Calculated properties

- CsAuSe (space group No. 63): r2SCAN+rVV10 shifted to the HSE06 gap onset of direct absorption at 1 per μm 2.93 eV, calculated onset above band gap 0.35 eV, onset of direct absorption at 10 per μm 3.68 eV, direct absorption at 589 nm 0.00 per μm, efficiency of an ideal solar cell 0.5 μm thick by direct absorption 4.5 %